Computed values

DFT-r2SCAN gives Hf₅BSn₃ (space group P6₃/mcm) a unit cell volume of 353.2 Å³, a number of atoms in the cell of 18 and a volume per atom of 19.62 Å³.
DFT-PBEsol predicts that NbW3 (space group P4/mmm) has a cell volume (Z = 1) of 64.23 Å³ and a volume per atom of 16.06 Å³.
revPBE gives Al3GaSb4 (space group P-43m) a conventional cell volume of 248.1 Å³ and a number of formula units Z of 1.
PET-OMAD-S (machine-learned potential) gives intermetallic Sc₄AgRh₃ (space group Im-3m) a cell volume V (Z = 2) of 268.9 Å³.